{"compound": "CaIrSb2", "space_group": "P4/nmm", "method": "r²SCAN", "remark": "metallic, and in good metals electrons carry most of the heat", "bulk over shear modulus": 1.78, "longitudinal sound speed [km/s]": 3.69, "transverse sound speed [km/s]": 2.09, "mean sound speed [km/s]": 2.32, "Debye temperature [K]": 241, "minimum lattice thermal conductivity [W/(m K)]": 0.53}
{"compound": "Mn2ScO4", "space_group": "Imma", "method": "r2SCAN+U", "bulk over shear modulus": 3.19, "longitudinal sound speed [km/s]": 6.88, "transverse sound speed [km/s]": 3.23, "mean sound speed [km/s]": 3.64, "Debye temperature [K]": 476, "minimum lattice thermal conductivity [W/(m K)]": 1.4}